DFT-r2SCAN run on AlZnSbTe (R3m), temperature: 900, carriers: electrons, doping: 19 finished: intrinsic electron–polar-phonon scattering rate at 900 K = 59.7 per ps, deformation potential constant E1 for electrons = 4.3 eV, high-frequency dielectric constant ε∞ used in the AMSET calculation = 9.1, low-frequency dielectric constant used as input to AMSET = 11.2, effective polar optical phonon energy ħω_po = 28 meV, longitudinal modulus CL as entered in AMSET = 90 GPa